First-principles data

Q: What does r2SCAN + spin-orbit coupling give for hole carriers in orthorhombic CuYSrTe3 [Cmcm] (remark: The undoped crystal's own electrons and holes change the coefficient by 10 μV/K or more up to 10¹⁹ per cm³ at 900 K, and the second set's often at heavier doping and lower temperature too. Those values hang on the gap, and on giving electrons and holes the same relaxation time. r2SCAN usually makes a gap too narrow. HSE06 gives these bands a gap of 0.97 eV)?
A: The highest power factor over relaxation time (with a coefficient of at least 100 microvolt per K, 300 K) is 3.7 ×10¹⁰ W/(m K² s).

Q: What does r2SCAN+U+rVV10 give for AcFe2I8 [Cm]?
A: The largest spin moment within a sphere is 3.80 μB.

Task: estimate the r2SCAN+rVV10 shifted to the HSE06 gap result for NaCl-type BaTe.
Answer: refractive index at long wavelengths 2.32, electronic permittivity 5.39, refractive index at 589 nm 2.53, onset of direct absorption at 1 per μm 2.71 eV, computed onset above band gap 0.41 eV and onset of direct absorption at 10 per μm 2.89 eV
In experiments on it, the refractive index is 2.44 (at 589 nm) and the electronic permittivity is 5.66 (rock-salt).

Q: What does r2SCAN+rVV10 give for monoclinic TiInPSe5 [C2/m]?
A: The field gradient Vzz (In) is -4.14 ×10²¹ V/m², the field gradient's asymmetry (In) is 0.82, the quadrupole coupling size (In) is 77.3 MHz, the highest NQR line (In) is 12.1 MHz, the field gradient Vzz (Ti) is -1.86 ×10²¹ V/m² and the field gradient's asymmetry (Ti) is 0.04.

Task: estimate the DFT-r2SCAN result for HfZr2C3 [C2/m].
Answer: nearest neighbours (Hf–C) 2.33 Å and nearest neighbours (Zr–C) 2.34 Å

Q: What does DFT-r2SCAN give for Ti8Ga4CN3 [P-3m1]?
A: The interband ε2 (3 eV) is 13 and the interband ε2 (5 eV) is 14.

Q: What does r2SCAN shifted to the HSE06 gap give for triclinic Bi2Ba3O6 [P-1]?
A: The refractive index at 589 nm (nearly perpendicular to the ab plane) is 2.04, the refractive index at 589 nm (at 47° from a) is 2.09 and the refractive index at 589 nm (at 28° from b) is 2.11.

Task: estimate the DFT-r2SCAN result for cubic Cu16Mg6Si7 [Fm-3m].
Answer: mean on site force constant (Mg) 68 N/m, mean on site force constant (Cu) 101 N/m and mean on site force constant (Si) 150 N/m

Task: estimate the DFT-r2SCAN result for Ti5AgSb3 [P63/mcm].
Answer: shear modulus 60.7 GPa, Young's modulus 154 GPa, Poisson ratio 0.27, density 7.18 g/cm³ and hydrostatic bulk modulus 111 GPa

Task: estimate the PBEsol+DMFT result for hexagonal Mo3Ge [P63/mmc].
Answer: largest lasting moment of a d shell in the paramagnet 0.070 μB, largest instantaneous moment of a d shell 1.730 μB and mass enhancement of the quasiparticles 1.117

Task: estimate the N12 result for the point defect Sb_Se in 1T-VSe2 (1 of 18 replaced) (remark: doubtful: it includes the strain energy of another functional's geometry).
Answer: substitution energy 0.8 eV

Task: estimate the DFT-r2SCAN result for the (111) surface of ZrZnGa2 [P42/mmc].
Answer: surface energy 1.5 J/m²

Q: What does DFT-r2SCAN give for tetragonal CuAgLa2O2Te2 [P-4m2]?
A: The volume is 22 Å³ per atom.

Q: What does PET-OMat-S (machine-learned potential) give for tetragonal Al4Fe [I4/m]?
A: The elastic constant C44 is 42.48 GPa, the Poisson's ratio (Hill average) is 0.326, the longitudinal speed of sound in a polycrystal is 6.813 km/s, the transverse speed of sound in a polycrystal is 3.462 km/s and the elastic Debye temperature is 477.5 K.

Q: What does r2SCAN with HSE06 band edges give for N on W's site in Mg3WN4 [Pmn21] (in the growth that favours it most)?
A: The formation energy with Fermi level in mid gap is 7.77 eV.

Q: What does DFT-r2SCAN give for the (103) surface plane of tetragonal LiGe [I41/amd] (outermost layer Li2Ge, subsurface Ge and LiGe)?
A: The work function is 3.4 eV.

Q: What does DFT-PBEsol give for rhombohedral CdPb3S4 [R-3m] (remark: doubtful)?
A: The mean electron effective mass is 0.24 electron masses.

Task: estimate the DFT-HSE06 result for the point defect La_Hf in ferroelectric orthorhombic HfO2 (remark: the host may rearrange around La_Hf(+1)).
Answer: transition level above valence band (+1/0) 0.59 eV and transition level below conduction band (+1/0) 5.50 eV

Task: estimate the DFT-r2SCAN result for BaSnNb2O8 [C2/m] (remark: has imaginary modes; without LO-TO splitting).
Answer: highest zone-center phonon frequency 905 cm⁻¹

Q: What does DFT-PBEsol give for tetragonal PtCoMoFe [P4/nmm] (1/1 superlattice)?
A: The formation energy is -0.1 eV per atom.

Task: estimate the DFT-r2SCAN result for Lu2Hf2O7 [C2/m].
Answer: formation energy -3.7 eV per atom

Task: estimate the DFT-r2SCAN result for Ca5Cu2Ir2O12 [P1].
Answer: shear modulus 45.3 GPa, Young's modulus 118 GPa, Poisson ratio 0.30, density 5.59 g/cm³, hydrostatic bulk modulus 99.2 GPa and universal anisotropy index 0.60

Q: What does r2SCAN+U give for orthorhombic MnCs3O4 [Imm2]?
A: The electrons per atom (filled shells, Cs 5p) is 5.9, the band centre from the valence band top (filled shells, Cs 5p) is -8.34 eV, the electrons per atom (filled shells, Mn 3d) is 4.8, the band centre from the valence band top (filled shells, Mn 3d) is -4.15 eV, the electrons per atom (filled shells, O 2p) is 5.0 and the band centre from the valence band top (filled shells, O 2p) is -2.64 eV.

Q: What does HSE06 with r2SCAN's spin-orbit shift give for ZrS3/GaSe bilayer?
A: The computed lower sheet's gap is 2.98 eV and the computed upper sheet's gap is 2.01 eV.

Task: estimate the DFT-r2SCAN result for MnP-type RhGe.
Answer: shear modulus 66 GPa and Young's modulus 175 GPa

Task: estimate the r2SCAN + spin-orbit coupling result for hole carriers in monoclinic V2O5 [C2/m].
Answer: Seebeck coefficient at 600 K (doping 1e+18 per cm³) 805 μV/K, Seebeck coefficient at 600 K (doping 1e+19 per cm³) 606 μV/K, Seebeck coefficient at 600 K (doping 1e+20 per cm³) 408 μV/K and Seebeck coefficient at 600 K (doping 1e+21 per cm³) 212 μV/K

Task: estimate the DFT-HSE06 result for triclinic AgRb3O3 [P-1].
Answer: computed least direct gap 2.85 eV and computed band gap with spin-orbit coupling 2.85 eV

Task: estimate the DFT-HSE06 result for monoclinic SiBr3 [C2/m].
Answer: computed least direct gap 5.17 eV and computed band gap with spin-orbit coupling 5.09 eV

Task: estimate the r2SCAN+rVV10 shifted to the HSE06 gap result for tetragonal RuCs2Br6 [I4/mmm].
Answer: refractive index at long wavelengths 2.08, electronic permittivity 4.32, refractive index at 589 nm 2.28, birefringence at long wavelengths 0.093, birefringence at 589 nm 0.174 and onset of direct absorption at 1 per μm 2.59 eV

Q: What does the RPA on formation and cohesion (on r2SCAN's orbitals) give for orthorhombic Rh7Y4Ge6 [Cmmm]?
A: The cohesive energy by the RPA is 5.59 eV per atom and the formation energy by the RPA is -0.90 eV per atom.

Task: estimate the DFT-HSE06 result for orthorhombic RhFr2O3 [Cmcm].
Answer: computed least direct gap 2.07 eV

Task: estimate the r2SCAN+rVV10 result for cubic SnRh [P213].
Answer: density of states within about 0.2 eV of the Fermi level 0.269 states/eV per atom